CaGeO3 (P-1, No. 2) by r²SCAN -> average Bader charge of Ca 1.65 e, average Bader charge of Ge 2.41 e, average Bader charge of O -1.35 e
Al3Pt4Sr2Ge (P-4m2, No. 115) by r²SCAN -> average Bader charge of Sr 1.42 e, average Bader charge of Pt -2.15 e, average Bader charge of Al 1.85 e, average Bader charge of Ge 0.21 e
La4PtAg2In (R-3m) by r²SCAN -> average Bader charge of La 1.33 e, average Bader charge of Pt -2.01 e, average Bader charge of Ag -1.11 e, average Bader charge of In -1.09 e
PtNi6Sb (Fm-3m, No. 225) by r²SCAN -> average Bader charge of Ni 0.06 e, average Bader charge of Pt -0.68 e, average Bader charge of Sb 0.30 e